* Sb2 W1 Zr6 [No. 189]: PET-OMat-S (machine-learned potential) conventional cell volume (Z = 1) 200.2 Å³, volume per atom 22.25 Å³
* CaIn2Sb [C2/m]: PET-OMat-S (machine-learned potential) unit cell volume 221.3 Å³, number of atoms in the cell 8